Simulation summary

A missing S atom (VS) in β-Cu4BaS3 (Wyckoff site 8f, x = 0, y = 0.35, z = 0.55, optimal growth conditions for forming this defect) was studied in r2SCAN with HSE06 band edges (remark: further charges may be stable; The perfect crystal gains by a distortion that a defect or a carrier set off in another calculation, so it is probably unstable at 0 K, and these numbers are for the undistorted form), where its E_f(q = 0, EF = E_VBM) equals 1.72 eV.
BiY4Te2Se in P2/m, no. 10 was studied in r2SCAN+rVV10, where its optical dielectric constant (real part, 633 nm) equals 1.9 and its imaginary part of the dielectric function at 633 nm equals 5.5.
dolomite MgCaC2O6 was studied in HSE06 hybrid DFT, where its effective mass of electrons equals 1.55 m₀.
Zn2Sn in Fm-3m was studied in DFT-LDA, where its calculated band gap Eg equals 0.00 eV.
Within r2SCAN meta-GGA, Ga6IrRu5 in Immm, no. 71 is found to have a Fermi-level density of states of 0.80 per eV per atom.
SnTiO4 in Cmmm, no. 65 was studied in evGW0 from r2SCAN, where its evGW0 direct band gap equals 4.07 eV.
Within r2SCAN+rVV10, Ag2SrNaTe4 in I4mm, no. 107 is found to have a Vzz(Sr) of 2.15 ×10²¹ V/m², an asymmetry parameter of the electric field gradient at Sr of 0.00, a magnitude of e²qQ/h at the Sr site of 15.9 MHz and a highest-frequency Sr NQR line of 2.65 MHz.
YTiPd6 in Pmm2 was studied in r2SCAN meta-GGA, where its unit cell dimension a equals 4.502 Å, its unit-cell parameter b equals 5.744 Å, its unit-cell edge length c equals 4.989 Å, its ρ equals 9.979 g cm⁻³, its mean NN distance equals 2.759 Å and its average nearest-neighbor distance around Pd (CN = 12) equals 2.836 Å.
Within PET-OMAD-S (machine-learned potential), CdPb3S2Se2 in R3m, no. 160 (uniaxial [11-20] strain of -4.5%) is found to have a cell volume per atom of 25.5 Å^3/atom.
Cu3BaSi2 in C2/m, no. 12 was studied in r2SCAN meta-GGA, where its plasma energy equals 4.12 eV, its root-mean-square Fermi velocity equals 5.27 ×10⁵ m/s, its ρλ equals 16.4 ×10⁻¹⁶ Ω m², its lowest plasma frequency ωp equals 2.59 eV, its ħω_p (max) equals 5.76 eV and its product of resistivity and electron mean free path along the most favourable axis equals 8.90 ×10⁻¹⁶ Ω m².
C3H3KO3 in P21/c was studied in r2SCAN+rVV10, where its E_exf per unit area equals 13.9 meV Å⁻², its E_exf per atom equals 16 meV/atom, its single-layer ionization energy (IE) equals 5.55 eV and its electron affinity (EA) of a single layer equals 2.56 eV.
Within r2SCAN+rVV10, PaSc2Rb3Te6 in C2/m, no. 12 is found to have a magnetization M of 0.00 Bohr magnetons per atom.
Within HSE06 hybrid DFT, WAlO4 in C2/m (+1% biaxial strain in the (010) plane, other dimensions held) is found to have a lowest optical phonon frequency at Γ (imaginary shown as negative) of 155.4 1/cm.
In2Ba3O6 in I4/mmm, no. 139 was studied in r2SCAN + SOC, where its ratio of electrical conductivity to relaxation time at 900 K without doping equals 0.0017 ×10¹⁸ per Ω m s.
Al2PdRu in P4/mmm, no. 123 was studied in r2SCAN meta-GGA, where its asymmetry parameter of the electric field gradient at Al equals 0.56, its magnitude of e²qQ/h at the Al site equals 4.87 MHz and its highest-frequency Al NQR line equals 1.38 MHz.
Within r2SCAN+rVV10, ordered LaTe2Se0.5S0.5 in Amm2, no. 38 (at a temperature of 600 K) (remark: metallic, and in good metals electrons carry most of the heat; the lattice part leaves out scattering by electrons, so may be too high) is found to have a phonon thermal conductivity of 1.6 W/mK, a lattice thermal conductivity κ_pure of isotopically pure material of 1.6 W/mK, a phonon thermal conductivity κph in grains of size 100 nm of 1.5 W/mK, a thermal diffusivity due to phonons of 1.2 mm²/s, a constant-volume heat capacity of 1.40 MJ/(m³ K) and an anharmonic linewidth/frequency (heat-capacity-weighted, %) of 3.8.